Calculated properties

## MgVF6 in R-3
DFT (r2SCAN) results
unit-cell volume (hexagonal axes): 295.5 Å³
number of atoms in the cell: 24

## SnCdHg3S5 in R3m
SevenNet-l3i5+D3(BJ) (machine-learned potential) results
unit-cell volume (hexagonal axes): 818.7 Å³
number of formula units Z: 3